DFT results

PbPtSe in P3121, trigonal by r²SCAN → unit cell volume (Z = 3) 212.4 Å³
Nb6FeBi2 in P-62m by r²SCAN → volume of the unit cell (9 atoms) 170.3 Å³
Si39P2Se40S39 in P1, triclinic by vdW-DF3-opt2 → cell volume V (120 atoms) 2932 Å³
fcc gold by MACE-MPA-0 (machine-learned potential) → cell volume 72.33 Å³, number of atoms in the cell 4